Calculated properties

r2SCAN+D4 gives Si2H4Cl3 (#1) a calculated minimum direct energy gap of 3.64 eV.
r2SCAN+rVV10 predicts that a sheet of copper monotelluride (CuTe) has a DOS within ~0.2 eV of E_F of 0.308 states/eV per atom.
PBEsol predicts that ilmenite potassium metaantimonate has a stiffness matrix element C33 of 88.06 GPa, a stiffness matrix element C44 of 23.67 GPa, a Poisson's ratio (Voigt–Reuss–Hill average) of 0.295, a longitudinal wave velocity of the polycrystalline aggregate of 5.117 km/s, a shear sound speed (polycrystalline) of 2.761 km/s and a Debye temperature derived from elastic moduli of 368.2 K.
r2SCAN predicts that SrBe2As2 (#164) has a dominant Raman peak position (shifts > 50 cm⁻¹) of 388 cm⁻¹, a dS/dΩ of the strongest Raman line with ω > 50 cm⁻¹ of 3312.9 10⁻⁹ per cm and steradian, a differential Raman cross-section per unit volume summed over all non-LO lines above 50 cm⁻¹ of 6652.7 10⁻⁹ per cm and steradian, an area of the most intense Raman band as a percentage of the total spectral area of 50 % and an ω_max(Γ) without LO-TO splitting of 473 cm⁻¹.